DFT results

| Crystal | Symmetry | Method | Remark | Result |
|---|---|---|---|---|
| trigonal manganese antimonate | P3̄1m, #162 | r2SCAN+rVV10 | other calculations of this phase find no net moment | total magnetic moment 5.00 μB/formula unit |
| CuAu-type NiPt | - | PBEsol | - | total magnetic moment per formula unit 1.01 μ_B |
| hexagonal KGd₄H₃Br₈ | P6̄m2, #187 | r2SCAN | the magnetic order is undecided | net magnetic moment 0.00 μB per formula unit |
| cubic Cs₂MoNaF₆ | Fm3̄m, #225 | optB86b-vdW | other calculations of this phase find no net moment | net magnetic moment 3.0 μB per formula unit |